First-principles data

When an interstitial hydrogen atom in BaYCuTe3 (space group Cmcm) is calculated with r²SCAN+rVV10 with HSE06 band edges, the unpaired electron number in the q = +1 state is 0.00, the unpaired electron number in the q = 0 state is 1 and the unpaired electron number in the q = -1 state is 0.00.
When an arsenic-on-tellurium substitution in Ba3Te2O9 (space group P63/mmc) is calculated with r²SCAN with HSE06 band edges (remark: further charges may be stable), the unpaired electron number in the q = 0 state is 1 and the unpaired electron number in the q = -1 state is 0.00.
We ran r²SCAN with HSE06 band edges on a cobalt-on-copper substitution in CaCuAs (space group P63/mmc) (remark: further charges may be stable) and found that its unpaired electron number in the q = 0 state is 2 and its unpaired electron number in the q = -1 state is 1.
We ran r²SCAN with HSE06 band edges on a chlorine-on-oxygen substitution in MgSe2O5 (magnesium diselenite) (space group Pbcn) (Wyck. 4c, x/a = 0, y/b = 0.43, z/c = 0.25) (remark: further charges may be stable) and found that its unpaired electron number in the q = +1 state is 0.00, its unpaired electron number in the q = 0 state is 1 and its unpaired electron number in the q = -1 state is 0.00.
We ran r²SCAN with HSE06 band edges on a nitrogen-on-oxygen substitution in langasite-type La3Ga5SnO14 (6g (0.08, 0.23, 0.76)) (remark: By its imaginary polar vibration the perfect crystal would distort at 0 K, and these numbers are for the undistorted form) and found that its unpaired electron number in the q = +3 state is 0.00, its unpaired electron number in the q = +2 state is 1, its unpaired electron number in the q = +1 state is 0.00, its unpaired electron number in the q = 0 state is 1 and its unpaired electron number in the q = -1 state is 0.00.
When a tungsten antisite on the bismuth site in Bi2WO6 (BWO) (space group Pca21) (Wyck. 4a, frac. coords. 0.02 0.58 0.49) is calculated with r²SCAN with HSE06 band edges (remark: further charges may be stable), the unpaired electron number in the q = +3 state is 0.00 and the unpaired electron number in the q = +2 state is 1.
When an antimony vacancy defect in LaPdSbO6 (space group P312) is calculated with r²SCAN with HSE06 band edges, the unpaired electron number in the q = -4 state is 1 and the unpaired electron number in the q = -5 state is 0.00.
When a silicon-on-vanadium substitution in brannerite-type cadmium metavanadate is calculated with r²SCAN with HSE06 band edges, the unpaired electron number in the q = +2 state is 1, the unpaired electron number in the q = +1 state is 0.00 and the unpaired electron number in the q = -1 state is 0.00.
When a barium antisite on the yttrium site in BaY4Si5O17 (space group P21/m) (4f site at (0.35, 0.66, 0.02)) is calculated with r²SCAN with HSE06 band edges (remark: further charges may be stable), the unpaired electron number in the q = 0 state is 1 and the unpaired electron number in the q = -1 state is 0.00.
We ran r²SCAN+rVV10 with HSE06 band edges on a nitrogen-on-oxygen substitution in V2O5 (vanadia) (space group Cmcm) (at (0, 0.25, 0.57), Wyckoff 8f) and found that its unpaired electron number in the q = +3 state is 2, its unpaired electron number in the q = +2 state is 1, its unpaired electron number in the q = +1 state is 0.00 and its unpaired electron number in the q = -1 state is 0.00.
When a tungsten-on-tantalum substitution in Sr2TaN3 (space group C2/c) is calculated with r²SCAN with HSE06 band edges, the unpaired electron number in the q = +1 state is 0.00, the unpaired electron number in the q = 0 state is 1 and the unpaired electron number in the q = -1 state is 0.00.
When Ta vacancy in BaTa2O6 (space group P-31m) is calculated with r²SCAN with HSE06 band edges, the unpaired electron number in the q = +3 state is 2, the unpaired electron number in the q = +2 state is 1, the unpaired electron number in the q = +1 state is 0.00, the unpaired electron number in the q = 0 state is 1, the unpaired electron number in the q = -1 state is 0.00 and the unpaired electron number in the q = -2 state is 1.
We ran r²SCAN with HSE06 band edges on Be on Sn's site in rutile SnO2 (space group P42/mnm) and found that its unpaired electron number in the q = +2 state is 0.00, its unpaired electron number in the q = +1 state is 1, its unpaired electron number in the q = 0 state is 0.00, its unpaired electron number in the q = -1 state is 1 and its unpaired electron number in the q = -2 state is 0.00.
We ran r²SCAN with HSE06 band edges on a zirconium-on-lanthanum substitution in La3Mo4O16F (space group P-1) (Wyckoff site 2i, x = 0.22, y = 0.72, z = 0.38) (remark: further charges may be stable) and found that its unpaired electron number in the q = +1 state is 0.00 and its unpaired electron number in the q = 0 state is 1.
We ran r²SCAN with HSE06 band edges on a native nitrogen interstitial in Hf2ON2 (space group P1) (remark: further charges may be stable) and found that its unpaired electron number in the q = +3 state is 0.00, its unpaired electron number in the q = +1 state is 0.00, its unpaired electron number in the q = 0 state is 1, its unpaired electron number in the q = -1 state is 0.00 and its unpaired electron number in the q = -3 state is 0.00.
We ran r²SCAN with HSE06 band edges on a zinc-on-lithium substitution in Li2O (lithia) (space group Pnma) (Wyck. 4c, x/a = 0.14, y/b = 0.25, z/c = 0.58) and found that its unpaired electron number in the q = +1 state is 0.00, its unpaired electron number in the q = -1 state is 0.00, its unpaired electron number in the q = -2 state is 1 and its unpaired electron number in the q = -3 state is 2.
When Ni on Mg's site in clinoenstatite (MgSiO3) (space group P21/c) (site 4e at 0.25 0.65 0.47) is calculated with r²SCAN with HSE06 band edges (remark: further charges may be stable), the unpaired electron number in the q = +2 state is 0.00, the unpaired electron number in the q = +1 state is 1, the unpaired electron number in the q = 0 state is 2 and the unpaired electron number in the q = -2 state is 0.00.
We ran r²SCAN with HSE06 band edges on a zirconium vacancy defect in Hf3ZrO8 (space group I-42m) and found that its unpaired electron number in the q = +4 state is 0.00, its unpaired electron number in the q = +3 state is 1, its unpaired electron number in the q = +2 state is 0.00, its unpaired electron number in the q = +1 state is 1 and its unpaired electron number in the q = -4 state is 0.00.
When interstitial O in Pb3GeO5 (space group P21) is calculated with r²SCAN with HSE06 band edges (remark: further charges may be stable), the unpaired electron number in the q = +2 state is 0.00, the unpaired electron number in the q = +1 state is 1, the unpaired electron number in the q = 0 state is 0.00 and the unpaired electron number in the q = -2 state is 0.00.
We ran r²SCAN with HSE06 band edges on a rhenium-on-silicon substitution in Si2ON2 (disilicon dinitride oxide) (space group Cmc21) and found that its unpaired electron number in the q = +2 state is 1, its unpaired electron number in the q = +1 state is 2, its unpaired electron number in the q = 0 state is 1, its unpaired electron number in the q = -1 state is 0.00, its unpaired electron number in the q = -2 state is 1 and its unpaired electron number in the q = -3 state is 0.00.
When a manganese-on-aluminum substitution in Al2SbAs (space group P-4m2) is calculated with r²SCAN+rVV10 with HSE06 band edges, the unpaired electron number in the q = 0 state is 4 and the unpaired electron number in the q = -1 state is 5.
We ran r²SCAN with HSE06 band edges on Y on Ba's site in BaTi2F10 (space group C2/c) (remark: further charges may be stable) and found that its unpaired electron number in the q = +1 state is 0.00 and its unpaired electron number in the q = 0 state is 1.
When S vacancy in rock-salt BaS (space group Fm-3m) is calculated with r²SCAN+rVV10 with HSE06 band edges (remark: further charges may be stable), the unpaired electron number in the q = +2 state is 0.00, the unpaired electron number in the q = +1 state is 1 and the unpaired electron number in the q = 0 state is 0.00.
We ran r²SCAN with HSE06 band edges on a native sodium interstitial in Na2CuH3 (space group Cmce) and found that its unpaired electron number in the q = +1 state is 0.00 and its unpaired electron number in the q = 0 state is 1.